NaLuO2 [I41/amd] / r²SCAN / unit-cell volume 204.0 Å³ / number of formula units Z 4
PtAl3 [Pm-3m] / mBEEF / unit-cell volume (Z = 1) 58.62 Å³
NaLiNi2Ga3 [R3m] / r²SCAN / unit-cell volume (hexagonal axes) 320.5 Å³ / number of atoms in the cell 21
SrMo3W3S8 [P1] / r²SCAN (remark: doubtful: the cells may differ in a second way, such as a distortion that only some of them made, so their differences needn't come from the stated change) / unit-cell volume (Z = 1) 291.0 Å³